{"formula": "orthorhombic BaBi3", "sg": "Cmcm", "xc": "r2SCAN+rVV10", "unscreened Drude plasma energy [eV]": 5.02, "lowest principal unscreened plasma frequency [eV]": 2.71, "ħω of the lowest plasmon [eV]": 11.29, "plasmonic figure of merit −ε′/ε″ at 633 nm": 0.73, "solar absorptance αs (opaque) [%]": 31}
{"formula": "rhombohedral ordered In0.5Al0.5Sb", "sg": "R3m", "case": "point defect Si_Al, in the growth that favours it most", "xc": "r2SCAN+rVV10 with HSE06 band edges", "formation energy ΔEf with the Fermi level at the center of the bandgap [eV]": 1.05}